Calculated properties

AgCd2InSe4 (space group I-42m), (101) surface
functional: the study of adsorption in HSE06+D4 (starting from r²SCAN+rVV10's structures)
remark: at this coverage
adsorption energy of H by HSE06+D4: 1.00 eV

monoclinic Cu1 F1 Se1 (space group C2/m)
functional: r²SCAN+rVV10
bulk over shear modulus: 2.96
longitudinal sound speed: 3.17 km/s
transverse sound speed: 1.53 km/s
mean sound speed: 1.72 km/s
Debye temperature: 204 K
minimum lattice thermal conductivity: 0.55 W/(m K)

orthorhombic Er2 S2 Se1 (space group Immm), (011) face
functional: r²SCAN+rVV10
remark: 4f levels left out
surface ionization energy: 6.23 eV

orthorhombic NpSi (neptunium silicide) (space group Cmcm)
functional: r²SCAN
remark: metallic, and in good metals electrons carry most of the heat
bulk over shear modulus: 1.42
longitudinal sound speed: 3.80 km/s
transverse sound speed: 2.29 km/s
mean sound speed: 2.53 km/s
Debye temperature: 267 K
minimum lattice thermal conductivity: 0.59 W/(m K)

orthorhombic Cu1 Ga1 Se1 Te1 (space group I212121)
functional: r²SCAN+rVV10
electron mass (along a): 0.087 m_e
electron mass (along c): 0.088 m_e
electron mass (along b): 0.098 m_e

tetragonal Ca1 Ge1 La2 O1 (space group P4/mmm), with the lattice vectors of CaLa2SnO
functional: r²SCAN
resistivity times mean free path, ρλ (along c): 14.61 10⁻¹⁶ Ω m²

BaIrRhP2 (space group I-4m2)
functional: optB88-vdW
volume: 20.2 Å³ per atom

monoclinic As1 Ru1 Se1 (space group P21), (11-1) face
functional: r²SCAN+rVV10
remark: may be polar
surface energy: 1.52 J/m²

KSbBr6 (space group P42/m)
functional: r²SCAN+rVV10
quadrupole coupling size (Sb): 32.0 MHz
highest NQR line (Sb): 9.60 MHz

VCr3Rh4 (space group I4/mmm)
functional: r²SCAN
mean field temperature: 1320 K
Curie Weiss temperature: -1040 K

tetragonal intermetallic Hf2TaIn (space group P4/mmm)
functional: r²SCAN
mean Bader charge (Hf): 0.88 e
mean Bader charge (Ta): -0.78 e
mean Bader charge (In): -0.98 e

Ta4W3Ir (space group Pmmm)
functional: r²SCAN
permittivity at 633 nm (ε1): -5.1
permittivity at 633 nm (ε2): 29